Y5MgRh6 intermetallic (No. 71) by r2SCAN -> elastic constant (C44) 42.7 GPa, elastic constant (C55) 49.3 GPa, elastic constant (C66) 41.3 GPa
HfPd3Zn2 intermetallic (No. 164) by r2SCAN -> elastic constant (C11) 224 GPa, elastic constant (C12) 137 GPa, elastic constant (C13) 119 GPa, elastic constant (C33) 241 GPa, elastic constant (C44) 19.1 GPa, elastic constant (C14) 28.0 GPa